First-principles data

Calculations on Gd2CCl2 [P-3m1] with r²SCAN+rVV10 yield a relaxation strain of the exfoliated layer of 0.0 %, a basal spacing of the crystal of 9.21 Å and a minimum interatomic separation between neighbouring layers of 3.68 Å.

Calculations on PtTeSe [P3m1] with r²SCAN+rVV10 yield a relaxation strain of the exfoliated layer of -1.9 %, a basal spacing of the crystal of 5.14 Å and a minimum interatomic separation between neighbouring layers of 3.36 Å.